crystal  method  remark  vibrational entropy at 300 K [k_B per atom]  zero-point energy [meV/atom]
amorphous Zn–Sn–Si–O (21.5 at.% Zn, 12.1 at.% Sn, 6.9 at.% Si and 59.5 at.% O)  r2SCAN+rVV10  a learned potential made the glass  2.44  70.9
amorphous Ga–In–Sn–Zn–O (12.4 at.% Ga, 11.6 at.% In, 8.4 at.% Sn, 7.6 at.% Zn and 60.2 at.% O)  r2SCAN+rVV10  a learned potential made the glass  2.53  65.2
amorphous Al–Ti–O (29.9 at.% Al, 8.4 at.% Ti and 61.7 at.% O)  r2SCAN+rVV10  a learned potential made the glass  1.67  87.3
amorphous Hf–Ta–Al–Zr–O (23.6 at.% Hf, 4 at.% Ta, 3.3 at.% Al, 2.3 at.% Zr and 66.8 at.% O)  r2SCAN+rVV10  a learned potential made the glass  2.36  70.2
amorphous FeSiB (atomic ratio Fe:Si:B = 79:9:12)  DFT-r2SCAN  a learned potential made the glass  3.10  45.9
amorphous Si–Ga–Zn–W–O (10.7 at.% Si, 9.3 at.% Ga, 8.9 at.% Zn, 6.8 at.% W and 64.4 at.% O)  r2SCAN+rVV10  a learned potential made the glass  2.31  80.8
amorphous Ti68Zr32 oxide  r2SCAN+rVV10  a learned potential made the glass  2.09  73.1
amorphous Ti–Si–Ge–La–O (23.6 at.% Ti, 5.1 at.% Si, 3 at.% Ge, 2 at.% La and 66.3 at.% O)  r2SCAN+rVV10  a learned potential made the glass  2.07  78.8
amorphous Si54N46 at 2.725 g/cm³  r2SCAN+rVV10  a learned potential made the glass  1.47  97.8
amorphous Al62Si30Ba8 oxynitride with 34% N  r2SCAN+rVV10  a learned potential made the glass  1.66  94.2
amorphous Al–Ti–Hf–O (21 at.% Al, 10.7 at.% Ti, 5.2 at.% Hf and 63.2 at.% O)  r2SCAN+rVV10  a learned potential made the glass  1.82  82.8
amorphous Si–La–O–N (26.4 at.% Si, 13 at.% La, 36.9 at.% O and 23.6 at.% N)  r2SCAN+rVV10  a learned potential made the glass  1.97  90.4
amorphous Fe61B29Cu10  DFT-r2SCAN  a learned potential made the glass  2.80  54.5
amorphous CoZrB (atomic ratio Co:Zr:B = 71:7:22)  DFT-r2SCAN  a learned potential made the glass  3.03  49.6
amorphous GeSeS (atomic ratio Ge:Se:S = 10:76:14)  r2SCAN+rVV10  a learned potential made the glass  5.00  28.2
amorphous Zn–In–Al–O (24.2 at.% Zn, 13.9 at.% In, 6.7 at.% Al and 55.2 at.% O)  r2SCAN+rVV10  a learned potential made the glass  2.62  63.5
amorphous Al73Hf20Y7 oxide  r2SCAN+rVV10  a learned potential made the glass  1.84  83.7
amorphous Fe87P13  DFT-r2SCAN  a learned potential made the glass  3.43  39.2
amorphous Si–B–Al–O–N (26.4 at.% Si, 7.4 at.% B, 3.4 at.% Al, 50.2 at.% O and 12.6 at.% N)  r2SCAN+rVV10  a learned potential made the glass  1.54  110
amorphous FeNbSiB (atomic ratio Fe:Nb:Si:B = 76:2:13:9)  DFT-r2SCAN  a learned potential made the glass  3.18  44.3
amorphous Sn–Ge–In–Zn–O (17.4 at.% Sn, 7.2 at.% Ge, 5.8 at.% In, 5.8 at.% Zn and 63.8 at.% O)  r2SCAN+rVV10  a learned potential made the glass  2.39  68.7
amorphous Zr–Y–O–N (26.1 at.% Zr, 14.7 at.% Y, 29.6 at.% O and 29.6 at.% N)  r2SCAN+rVV10  a learned potential made the glass  2.43  64.8
amorphous Sn38Ga26In20Zn16 oxide  r2SCAN+rVV10  a learned potential made the glass  2.47  66.2
amorphous NiWB (atomic ratio Ni:W:B = 50:15:35)  DFT-r2SCAN  a learned potential made the glass  2.81  56.7